[r2SCAN meta-GGA] YTeF (Cmcm), (010) facet: γ_surf = 0.38 J m-2
[EAM (force field)] Pt6Cu5Al (Cmmm), (010) facet, 17.6 Å thin film: γ_surf = 2.47 J m-2
[RPBE] Bi4As3Te (Pm), (10-2) facet: γ_surf = 0.10 J m-2
[r2SCAN meta-GGA] SmCoSi2 (Cmcm), (001) facet, spin polarization neglected: γ_surf = 1.55 J m-2
[r2SCAN meta-GGA] LaMnIrSi2 (I-4m2), (001) facet, outermost layer half a layer of La, subsurface Si: γ_surf = 1.63 J m-2
[r2SCAN meta-GGA] SrNi6PtAl6O18 (R-3), (02-21) facet (remark: may be polar): γ_surf = 1.30 J m-2
[r²SCAN+rVV10] C6H4Cl3CsN2O3 (P21/m), (001) facet, outermost layer Cl (out of HCl), subsurface Cl, C, C, H (out of HCl) and N: γ_surf = 0.21 J m-2
[DFT (PBEsol)] Hf2Co4Ga3 (C2/m), (001) facet, 7.8 Å thin film: γ_surf = 1.41 J m-2